DFT results

At the v2-sregTM level, Zr₂TiO₄ (zirconium titanium oxide) (Fmmm) shows a density of states within about 0.4 eV of the Fermi energy of 0.343 states/eV per atom.

According to LDA, Zr₂ZnN (zirconium zinc nitride) (Cmcm) has a density of states within about 0.4 eV of the Fermi energy of 0.464 states/eV per atom.

According to HSE, Au4Sn3 (I-43d) has a density of states within about 0.4 eV of the Fermi energy of 0.317 states/eV per atom.

According to GGA-PBEsol, the neutral As vacancy in Sr₅BiAs₂ (strontium bismuth arsenide) (I4/mcm) (32 atoms/cell) has a density of states within about 0.4 eV of the Fermi energy of 0.386 states/eV per atom.

At the HSE level, Au at the Ag position in intermetallic LaPt₄Ag (F4̄3m) (site fraction 1/4) shows a density of states within about 0.4 eV of the Fermi energy of 0.462 states/eV per atom.

According to GFN1-xTB (tight binding), TaW₃Se₈ (tantalum tungsten selenide) (P6̄m2) (uniaxial strain ∥ [112̄0]: +1%) has a density of states within about 0.4 eV of the Fermi energy of 0.329 states/eV per atom, an energy difference ΔE with respect to the unstrained lattice of 0.898 meV per atom and a uniaxial stress σ (positive in tension) of 1.528 GPa.

At the optPBE-vdW level, Sn₂Te₃ (tin telluride) (C2/m) shows a density of states within about 0.4 eV of the Fermi energy of 0.529 states/eV per atom.

According to r2SCAN+rVV10, Co3 Fe1 S4 Se4 (C2/m) has a density of states within about 0.4 eV of the Fermi energy of 0.582 states/eV per atom, a spin polarization around the Fermi energy of -8.86 % and a maximum local spin moment of 2.297 μB.

According to HSE, Nb at the Ti position (site 4 of 4) in HfZr₂Ti₅N₄ (hafnium zirconium titanium nitride) (Pmm2) (site fraction 1/15) has a density of states within about 0.4 eV of the Fermi energy of 0.359 states/eV per atom.

According to HISS, Lu₂Zn₃Si (lutetium zinc silicide) (Fmmm) has a density of states within about 0.4 eV of the Fermi energy of 0.392 states/eV per atom.

At the optB86b-vdW level, B at the N position (next to 1 Mo and 5 W) in ZrW₂MoN₂ (zirconium tungsten molybdenum nitride) (P4mm) (dopant: B, 25%) shows a density of states within about 0.4 eV of the Fermi energy of 0.657 states/eV per atom.

According to LDA (VWN), Hf₄Zr₂TiN₇ (hafnium zirconium titanium nitride) (R3m) has a density of states within about 0.4 eV of the Fermi energy of 0.339 states/eV per atom.

According to rVV10, intermetallic FeCo₃Ni₃ (P6₃/m) (-3.6% (0001) biaxial strain) has a density of states within about 0.4 eV of the Fermi energy of 0.844 states/eV per atom, a spin polarization around the Fermi energy of -37.13 % and a maximum local spin moment of 2.535 μB.

According to GGA-PBEsol, PbCoS₂ (lead cobalt sulfide) (P4/nmm) (spin polarization neglected) has a density of states within about 0.4 eV of the Fermi energy of 0.593 states/eV per atom and an E − E(FM start) of 0.56 meV per Co atom.

At the GGA-PBEsol level, intermetallic Ba₂Au₆Tl₅Pb (Pm) shows a density of states within about 0.4 eV of the Fermi energy of 0.371 states/eV per atom.

At the rVV10 level, P substituting for S (site 4 of 4) in Pt5S4Se3Te3 (P1) (1 in 8) shows a density of states within about 0.4 eV of the Fermi energy of 0.288 states/eV per atom.

At the optB88-vdW level, Pd at the Ir position (site 1 of 3) in La₂ScIr₄Sb₃ (lanthanum scandium iridium antimonide) (C222) (site fraction 1/12) shows a density of states within about 0.4 eV of the Fermi energy of 0.651 states/eV per atom.

At the r²SCAN level, Zn at the Ge position in YbFe₂Ge₂ (ytterbium iron germanide) (I4/mmm) (site fraction 1/10) (remark: doubtful) shows a density of states within about 0.4 eV of the Fermi energy of 2.321 states/eV per atom, a spin polarization around the Fermi energy of 3.12 % and a total spin magnetic moment of the cell of 24.98 μB.

According to GGA-PBEsol, the neutral Ni vacancy in intermetallic CrNi₂ (I4/mmm) (27 atoms/cell) has a density of states within about 0.4 eV of the Fermi energy of 1.165 states/eV per atom.

At the HSE level, intermetallic ScZn₂ (P6̄2m) shows a density of states within about 0.4 eV of the Fermi energy of 0.378 states/eV per atom.

According to r²SCAN, SrLaZn₂Si₂ (strontium lanthanum zinc silicide) (C2/c) has a density of states within about 0.4 eV of the Fermi energy of 0.445 states/eV per atom and a configurational energy (P3̄m1 ordering taken as zero) of 22.78 meV per atom.

According to r2SCAN+rVV10, Ta₂WPtSe₈ (tantalum tungsten platinum selenide) (P3m1) has a density of states within about 0.4 eV of the Fermi energy of 0.503 states/eV per atom.

According to r²SCAN, Al1 La3 Mg2 Y3 Zn3 (Imm2) has a density of states within about 0.4 eV of the Fermi energy of 0.866 states/eV per atom.

According to r²SCAN, Pb substituting for Pt in L12 FePt3 (Pm-3m) (1 in 24) (remark: not the ground state) has a density of states within about 0.4 eV of the Fermi energy of 0.768 states/eV per atom, a spin polarization around the Fermi energy of -42.19 %, a total spin magnetic moment of the cell of 37.8 μB and a maximum local spin moment of 3.611 μB.